Simulation summary

Within r²SCAN, Cr6DyGe6 in Amm2, no. 38 is found to have a Fermi-level DOS projected onto Dy 5d orbitals (per eV per Dy atom) of 0.39, a Fermi-level DOS projected onto Cr 3d orbitals (per eV per Cr atom) of 0.45, a Fermi-level DOS projected onto Ge 4s orbitals (per eV per Ge atom) of 0.024 and a Fermi-level DOS projected onto Ge 4p orbitals (per eV per Ge atom) of 0.12.
Within r²SCAN, IrRhZr2Ge2 in Pmc21, no. 26 is found to have a principal EFG component V_zz at the Rh site of -3.18 ×10²¹ V/m² and an asymmetry parameter of the electric field gradient at Rh of 0.63.